Simulation summary

r2SCAN gives the zinc zirconium nitride ZnZrN₂ (space group #26) a K_0 of 144 GPa.
r2SCAN predicts that Zr3SiO8 (space group I-42m) has a K_0 of 228 GPa.